Task: estimate the r2SCAN+rVV10 result for C4H7AgN2O3 (No. 20).
Answer: electron density of states mass 5.1 m_e, effective density of conduction states at 300 K 2.9e+20 per cm³, distance to the next conduction band 0.00 eV, hole mass 3.3 m_e, hole density of states mass 5.1 m_e and effective density of valence states at 300 K 2.9e+20 per cm³

Q: What does r2SCAN+rVV10 give for Ba5Sb2O2 (No. 12)?
A: The electron density of states mass is 1.8 m_e, the effective density of conduction states at 300 K is 6e+19 per cm³, the distance to the next conduction band is 0.20 eV, the hole mass is 1.9 m_e, the hole density of states mass is 3.9 m_e and the effective density of valence states at 300 K is 2e+20 per cm³.

Task: estimate the r2SCAN result for ZnCr2O7 (No. 4).
Answer: electron density of states mass 7.9 m_e, effective density of conduction states at 300 K 5.6e+20 per cm³, distance to the next conduction band 0.00 eV, hole mass 8.7 m_e, hole density of states mass 9.1 m_e and effective density of valence states at 300 K 6.9e+20 per cm³

Task: estimate the r2SCAN result for MgRhOsO6 (P42nm).
Answer: electron density of states mass 2.7 m_e, effective density of conduction states at 300 K 1.1e+20 per cm³, distance to the next conduction band of its spin 0.00 eV, hole mass 3.0 m_e, hole density of states mass 3.3 m_e and effective density of valence states at 300 K 1.5e+20 per cm³

Q: What does r2SCAN+U give for Mn2Nb3VO12 (No. 7)?
A: The electron density of states mass is 4.9 m_e, the effective density of conduction states at 300 K is 2.7e+20 per cm³, the distance to the next conduction band of its spin is 0.15 eV, the distance to the conduction bottom of the other spin is 0.33 eV, the hole mass is 18 m_e and the hole density of states mass is 9.6 m_e.

Task: estimate the r2SCAN+rVV10 result for CsCeCuS3 (No. 63).
Answer: electron density of states mass 16 m_e, effective density of conduction states at 300 K 1.6e+21 per cm³, distance to the next conduction band 0.00 eV, hole mass 2.0 m_e, hole density of states mass 2.4 m_e and effective density of valence states at 300 K 9.3e+19 per cm³

Q: What does r2SCAN+rVV10 give for C7H8O4 (No. 14)?
A: The electron density of states mass is 23 m_e, the effective density of conduction states at 300 K is 2.8e+21 per cm³, the distance to the next conduction band is 0.00 eV, the hole mass is 6.9 m_e, the hole density of states mass is 13 m_e and the effective density of valence states at 300 K is 1.1e+21 per cm³.

Q: What does r2SCAN give for fluornatrocoulsellite (Na3CaMg3AlF14)?
A: The electron density of states mass is 0.56 m_e, the effective density of conduction states at 300 K is 1.1e+19 per cm³, the distance to the next conduction band is 2.01 eV, the hole mass is 27 m_e, the hole density of states mass is 19 m_e and the effective density of valence states at 300 K is 2.1e+21 per cm³.

Q: What does r2SCAN give for ordered RbMg0.5Zn0.5F3 (No. 225)?
A: The electron density of states mass is 0.52 m_e, the effective density of conduction states at 300 K is 9.3e+18 per cm³, the distance to the next conduction band is 3.50 eV, the hole mass is 11 m_e, the hole density of states mass is 28 m_e and the effective density of valence states at 300 K is 3.7e+21 per cm³.

Q: What does r2SCAN give for Ba2PrOsO6 (No. 225)?
A: The electron density of states mass is 1.4 m_e, the effective density of conduction states at 300 K is 4.1e+19 per cm³, the distance to the next conduction band of its spin is 0.63 eV, the hole mass is 2.2 m_e, the hole density of states mass is 3.3 m_e and the effective density of valence states at 300 K is 1.5e+20 per cm³.

Q: What does r2SCAN give for MgAuO2 (No. 2)?
A: The electron density of states mass is 1.6 m_e, the effective density of conduction states at 300 K is 5e+19 per cm³, the distance to the next conduction band is 2.27 eV, the hole mass is 0.64 m_e, the hole density of states mass is 0.96 m_e and the effective density of valence states at 300 K is 2.4e+19 per cm³.

Q: What does r2SCAN give for LaPu2N4 (No. 36)?
A: The electron density of states mass is 0.98 m_e, the effective density of conduction states at 300 K is 2.4e+19 per cm³, the distance to the next conduction band of its spin is 0.19 eV, the distance to the conduction bottom of the other spin is 0.51 eV, the hole mass is 3.2 m_e and the hole density of states mass is 5.2 m_e.

Q: What does r2SCAN+rVV10 give for ordered CsSrAs0.5P0.5 (No. 99)?
A: The electron density of states mass is 0.29 m_e, the effective density of conduction states at 300 K is 3.9e+18 per cm³, the distance to the next conduction band is 0.03 eV, the hole mass is 1.2 m_e, the hole density of states mass is 1.9 m_e and the effective density of valence states at 300 K is 6.4e+19 per cm³.

Task: estimate the r2SCAN result for Rb2Ti2O5 (C2/m).
Answer: electron density of states mass 5.6 m_e, effective density of conduction states at 300 K 3.4e+20 per cm³, distance to the next conduction band 1.01 eV, hole mass 7.3 m_e, hole density of states mass 16 m_e and effective density of valence states at 300 K 1.6e+21 per cm³

Task: estimate the r2SCAN+U result for Ba2ZrWO6 (I4/mmm).
Answer: electron density of states mass 1.4 m_e, effective density of conduction states at 300 K 4.2e+19 per cm³, distance to the next conduction band of its spin 0.62 eV, hole mass 3.8 m_e, hole density of states mass 6.6 m_e and effective density of valence states at 300 K 4.3e+20 per cm³

Q: What does r2SCAN+rVV10 give for Pb(PF6)F (No. 2)?
A: The electron density of states mass is 1.5 m_e, the effective density of conduction states at 300 K is 4.7e+19 per cm³, the distance to the next conduction band is 0.46 eV, the hole mass is 6.2 m_e, the hole density of states mass is 8.3 m_e and the effective density of valence states at 300 K is 6e+20 per cm³.

Task: estimate the r2SCAN+U result for Rb3Ca2UO6 (No. 12).
Answer: electron density of states mass 4.4 m_e, effective density of conduction states at 300 K 2.3e+20 per cm³, distance to the next conduction band of its spin 0.01 eV, distance to the conduction bottom of the other spin 0.14 eV, hole density of states mass 26 m_e and effective density of valence states at 300 K 3.3e+21 per cm³

Q: What does r2SCAN+rVV10 give for Nb3SeBr7 (No. 156)?
A: The electron density of states mass is 7.1 m_e, the effective density of conduction states at 300 K is 4.7e+20 per cm³, the distance to the next conduction band is 0.64 eV, the hole mass is 6.8 m_e, the hole density of states mass is 11 m_e and the effective density of valence states at 300 K is 8.9e+20 per cm³.

Task: estimate the r2SCAN result for Cu2ZrSe2S (No. 12).
Answer: electron density of states mass 1.1 m_e, effective density of conduction states at 300 K 2.8e+19 per cm³, distance to the next conduction band 0.61 eV, hole mass 1.1 m_e, hole density of states mass 1.9 m_e and effective density of valence states at 300 K 6.4e+19 per cm³

Q: What does r2SCAN give for GeO2 (No. 5)?
A: The electron density of states mass is 0.48 m_e, the effective density of conduction states at 300 K is 8.3e+18 per cm³, the distance to the next conduction band is 2.54 eV, the hole mass is 6.7 m_e, the hole density of states mass is 15 m_e and the effective density of valence states at 300 K is 1.5e+21 per cm³.

Task: estimate the r2SCAN+rVV10 result for Ra2PoBr2 (No. 164).
Answer: electron density of states mass 0.24 m_e, effective density of conduction states at 300 K 2.9e+18 per cm³, distance to the next conduction band 0.99 eV, hole mass 2.6 m_e, hole density of states mass 6.5 m_e and effective density of valence states at 300 K 4.2e+20 per cm³

Task: estimate the r2SCAN+U result for CaNi2O4 (Pbcm).
Answer: electron density of states mass 0.93 m_e, effective density of conduction states at 300 K 2.3e+19 per cm³, distance to the next conduction band of its spin 0.27 eV, distance to the conduction bottom of the other spin 1.67 eV, hole mass 1.5 m_e and hole density of states mass 1.1 m_e

Q: What does r2SCAN+U give for KLi6WO6 (R-3m)?
A: The electron density of states mass is 14 m_e, the effective density of conduction states at 300 K is 1.3e+21 per cm³, the distance to the next conduction band of its spin is 0.00 eV, the distance to the conduction bottom of the other spin is 0.43 eV, the hole mass is 15 m_e and the hole density of states mass is 16 m_e.

Q: What does r2SCAN give for Cu2Ge3O8 (No. 12)?
A: The electron density of states mass is 21 m_e, the effective density of conduction states at 300 K is 2.5e+21 per cm³, the distance to the next conduction band of its spin is 0.14 eV, the hole mass is 5.5 m_e, the hole density of states mass is 9.7 m_e and the effective density of valence states at 300 K is 7.6e+20 per cm³.

Task: estimate the r2SCAN result for Li3CaCrN3 (No. 148).
Answer: electron density of states mass 7.5 m_e, effective density of conduction states at 300 K 5.1e+20 per cm³, distance to the next conduction band of its spin 0.08 eV, hole mass 11 m_e, hole density of states mass 20 m_e and effective density of valence states at 300 K 2.3e+21 per cm³

Q: What does r2SCAN+rVV10 give for CsSb2S4 (No. 2)?
A: The electron density of states mass is 0.96 m_e, the effective density of conduction states at 300 K is 2.4e+19 per cm³, the distance to the next conduction band is 0.38 eV, the hole mass is 1.3 m_e, the hole density of states mass is 1.5 m_e and the effective density of valence states at 300 K is 4.7e+19 per cm³.

Task: estimate the r2SCAN result for Cu2OCl2 (Fddd).
Answer: electron density of states mass 13 m_e, effective density of conduction states at 300 K 1.2e+21 per cm³, distance to the next conduction band of its spin 0.00 eV, hole mass 5.3 m_e, hole density of states mass 6.5 m_e and effective density of valence states at 300 K 4.1e+20 per cm³

Task: estimate the r2SCAN+rVV10 result for C28H30MnN4O8 (No. 2).
Answer: electron density of states mass 4.0 m_e, effective density of conduction states at 300 K 2e+20 per cm³, distance to the next conduction band of its spin 0.15 eV, distance to the conduction bottom of the other spin 0.03 eV, hole density of states mass 12 m_e and effective density of valence states at 300 K 1e+21 per cm³

Q: What does r2SCAN give for Sr2Ta2O7 (Cmcm)?
A: The electron density of states mass is 1.0 m_e, the effective density of conduction states at 300 K is 2.6e+19 per cm³, the distance to the next conduction band is 0.23 eV, the hole mass is 2.7 m_e, the hole density of states mass is 5.2 m_e and the effective density of valence states at 300 K is 3e+20 per cm³.

Task: estimate the r2SCAN result for La3CuO2Se3 (No. 62).
Answer: electron density of states mass 2.2 m_e, effective density of conduction states at 300 K 8.4e+19 per cm³, distance to the next conduction band 0.00 eV, hole mass 0.61 m_e, hole density of states mass 0.93 m_e and effective density of valence states at 300 K 2.3e+19 per cm³

Q: What does r2SCAN+rVV10 give for Rb2AgScI6 (Fm-3m)?
A: The electron density of states mass is 4.0 m_e, the effective density of conduction states at 300 K is 2e+20 per cm³, the distance to the next conduction band is 0.00 eV, the hole mass is 0.72 m_e, the hole density of states mass is 5.6 m_e and the effective density of valence states at 300 K is 3.3e+20 per cm³.

Task: estimate the r2SCAN result for Hf3Pd4Bi4 (No. 121).
Answer: electron density of states mass 0.27 m_e, effective density of conduction states at 300 K 3.4e+18 per cm³, distance to the next conduction band 0.38 eV, hole mass 0.55 m_e, hole density of states mass 2.2 m_e and effective density of valence states at 300 K 8.2e+19 per cm³